Simulation summary

## triclinic CrW3P6O24 (space group P1)
r²SCAN+U results
energy above hull (E_hull): 4 meV atom⁻¹
crystal density: 4.21 g/cm3

## rhombohedral BaYB2O6 (space group R-3)
r2SCAN meta-GGA results
electric field gradient V_zz at Ba: 2.58 ×10²¹ V/m²
Ba quadrupolar asymmetry parameter η_Q: 0.00
magnitude of C_Q(Ba): 14.7 MHz
Ba NQR frequency ν_NQR (highest line): 7.35 MHz
electric field gradient V_zz at Y: -2.85 ×10²¹ V/m²
Y quadrupolar asymmetry parameter η_Q: 0.00